{"formula": "Ba2CaAlSn2", "sg": "Ibam", "xc": "DFT (r2SCAN)", "electrons per atom (filled shells, Ba 5p)": 6.0, "band centre from the Fermi level (filled shells, Ba 5p) [eV]": -14.68, "electrons per atom (filled shells, Al 3p)": 2.1, "band centre from the Fermi level (filled shells, Al 3p) [eV]": -3.61, "electrons per atom (filled shells, Sn 5s)": 1.6, "band centre from the Fermi level (filled shells, Sn 5s) [eV]": -7.39}
{"formula": "La4MgPd", "sg": "F-43m", "xc": "DFT (r2SCAN)", "electrons per atom (filled shells, La 5d)": 2.3, "band centre from the Fermi level (filled shells, La 5d) [eV]": -1.18, "electrons per atom (filled shells, La 4f)": 0.1, "band centre from the Fermi level (filled shells, La 4f) [eV]": -1.26, "electrons per atom (filled shells, Pd 4d)": 9.1, "band centre from the Fermi level (filled shells, Pd 4d) [eV]": -3.69}
{"formula": "La6IrGe2", "sg": "P-62m", "xc": "DFT (r2SCAN)", "electrons per atom (filled shells, Ge 4s)": 1.4, "band centre from the Fermi level (filled shells, Ge 4s) [eV]": -8.05, "electrons per atom (filled shells, Ge 4p)": 2.9, "band centre from the Fermi level (filled shells, Ge 4p) [eV]": -1.90}
{"formula": "LaMnSi2", "sg": "P2_1/m", "xc": "DFT (r2SCAN)", "electrons per atom (filled shells, Si 3p)": 3.0, "band centre from the Fermi level (filled shells, Si 3p) [eV]": -3.35}